DFT results

Task: estimate the DFT-r2SCAN result for Lu3SnC [Pm-3m].
Answer: energy above hull 0.0 meV/atom, cohesive energy 5.54 eV/atom, states at Fermi level 0.40 per eV per atom, unenhanced Sommerfeld coefficient 4.75 mJ/(mol K²), density 10.31 g/cm³ and formation energy with spin-orbit coupling -0.772 eV/atom